PBE0 gives the zirconium–sulfur complex (Zr_Ga–S_O) in β-Ga2O3 [C2/m] (remark: S_O–Zr_Ga(+5) may not be converged; the host may rearrange around S_O–Zr_Ga(+5); S_O(+4) may not be converged; the host may rearrange around S_O(+4)) a binding energy (positive if they attract) (S_O(+4) + Zr_Ga(+1) → S_O–Zr_Ga(+5)) of -1.50 eV.

PBE0 gives the hydrogen–barium complex (H_i–Ba_Hf) in monoclinic HfO2 a binding energy (positive if they attract) (Ba_Hf(-2) + H_i(+1) → Ba_Hf–H_i(-1)) of 0.82 eV and a binding energy (positive if they attract) (Ba_Hf(-2) + H_i(-1) → Ba_Hf–H_i(-3)) of 0.24 eV.

HSE predicts that the vacancy–silicon complex (Va_Al–Si_Al) in θ-Al2O3 (remark: the host may rearrange around Si_Al–v_Al(-1)) has a binding energy (positive if they attract) (Si_Al(+1) + v_Al(-2) → Si_Al–v_Al(-1)) of 1.04 eV.